Computed values

* MoBeB (I4_1md, #109): r²SCAN net magnetic moment μ 0.00 μB/atom
* AgMo3O6(PO4)2 (P2_1/m, #11): r2SCAN+U net magnetic moment μ 0.00 μB/atom
* KSbO3 (Fd-3m, #227): r2SCAN+rVV10 net magnetic moment μ 0.00 μB/atom
* Na3Co5O10 (Cm): r2SCAN+U net magnetic moment μ 0.00 μB/atom
* CsAl(CO3)2 (R-3, #148): HSE net magnetic moment μ 0.00 μB/atom
* LaFeReO6 (C2/c, #15): r²SCAN net magnetic moment μ 0.44 μB/atom
* hexagonal ZrP: r²SCAN net magnetic moment μ 0.00 μB/atom
* CsBeSF (P-6m2): HSE net magnetic moment μ 0.00 μB/atom
* Ti3Te (Fm-3m, #225): r²SCAN net magnetic moment μ 0.00 μB/atom
* Ni3Os2O8 (P1): r2SCAN+U net magnetic moment μ 0.15 μB/atom
* Pr2CoAlO6 (P2_1/c, #14): r²SCAN (remark: 4f moments left out) net magnetic moment μ 0.00 μB/atom
* SrCuScTe3 (Cmcm, #63): r2SCAN+rVV10 net magnetic moment μ 0.00 μB/atom